1. Sc2Te3 (Fddd, no. 70), (103) slab: r²SCAN+rVV10 surface energy 0.5 J/m²
2. GaN, O_N-Be_Ga: HSE06 hybrid DFT (remark: shallow levels aren't counted) only stable charge 0 e
3. SrCaSi2 (Amm2, no. 38): r2SCAN meta-GGA (remark: metallic, and in good metals electrons carry most of the heat) bulk over shear modulus 1.40, longitudinal sound speed 5.77 km/s, transverse sound speed 3.49 km/s, mean sound speed 3.86 km/s, Debye temperature 389 K, minimum lattice thermal conductivity 0.81 W/(m K)
4. Li2Fe5(PO4)4 (P-1, no. 2): r²SCAN+U energy above hull 38 meV/atom, density 3.55 g/cm³
5. Sr2CaAl2As4 (C2/m): r²SCAN+SOC (remark: The undoped crystal's own electrons and holes change the coefficient by 10 μV/K or more up to 10¹⁸ per cm³ at 600 K and up to 10¹⁹ at 900 K, and the second set's often at heavier doping and lower temperature too. Those values, of which some even have their sign reversed, hang on the gap, and on giving electrons and holes the same relaxation time. r2SCAN usually makes a gap too narrow. HSE06 gives these bands a gap of 0.78 eV) undoped conductivity over relaxation time (300 K) 5.4e-05 ×10¹⁸ per Ω m s, undoped conductivity over relaxation time (600 K) 0.032 ×10¹⁸ per Ω m s, undoped conductivity over relaxation time (900 K) 0.35 ×10¹⁸ per Ω m s
6. LaMo2B6 (Immm, no. 71): r2SCAN meta-GGA volume 11 Å³ per atom
7. Ba4In10Sn13 (I-43m, no. 217): r2SCAN meta-GGA density 6.02 g/cm³, energy above competing phases 19 meV/atom, cohesive energy 3.07 eV/atom, states at Fermi level 0.55 per eV per atom
8. La2Zn2Si (C2/m): r2SCAN meta-GGA states at the Fermi level 0.73 per eV per atom
9. MgCo5(P2O7)4 (P-1, no. 2): HSE06 hybrid DFT computed least direct gap 0.39 eV
10. Ti5In3 (Cmmm, no. 65), with the lattice vectors of Ti5Mg3: r2SCAN meta-GGA mean distance to the nearest neighbour 2.862 Å, mean distance from the In site to its 12 nearest neighbours 2.987 Å
11. Pa2GeO6 (P-1): r2SCAN meta-GGA bulk modulus 94 GPa
12. ZrPdAuAl (P63mc, no. 186): r2SCAN meta-GGA electrons per atom (filled shells, Al 3p) 2.5, band centre from the Fermi level (filled shells, Al 3p) -3.34 eV
13. Fm-3m La(111) on I41/amd ThSiO4(100): r²SCAN+rVV10 (remark: this method failed a lab check: work of separation) work of separation 1.46 J/m²
14. Cs24Th11PoSe36 (Cm, no. 8): HSEsol formation energy -1.7 eV per atom
15. MgTl2Cl4 (C2/m): HISS computed smallest direct gap 5.020 eV, hole mass (harmonic mean over directions) 0.996 m_e
16. AgGe3Te4 (Pm): r²SCAN+rVV10 mean Bader charge (Ag) 0.19 e, mean Bader charge (Ge) 0.40 e, mean Bader charge (Te) -0.35 e